Simulation summary

AgPbSeF [P4/nmm] by PET-MAD-S 1.6 (machine-learned potential) => cell volume V 162.6 Å³, number of atoms in the cell 8, volume per atom 20.33 Å³
Mg2Mn2S3Se [R3m] by PET-OMat-S (machine-learned potential) (remark: not the ground state) => cell volume V (hexagonal axes, 24 atoms) 563.4 Å³
CaGdPt2 [P4/mmm] by r2SCAN => cell volume V 85.88 Å³, number of atoms in the cell 4
BiMn16Si15O48 [P1] by r2SCAN+U => cell volume V (Z = 1) 940.8 Å³
SiGe5C2 [P-42m] by PBEsol => cell volume V 132.3 Å³, number of formula units Z 1
CaLaPd2As2 [P-3m1] by PBEsol => cell volume V (Z = 1) 127.6 Å³, volume per atom 21.26 Å³
YHf2Zr [Pmm2] by SevenNet-0 (machine-learned potential) => cell volume V 98.57 Å³, number of formula units Z 1, volume per atom 24.64 Å³
Zr2WC2 [R3m] by PET-OMat-S (machine-learned potential) => cell volume V (hexagonal axes) 209.5 Å³, number of formula units Z 3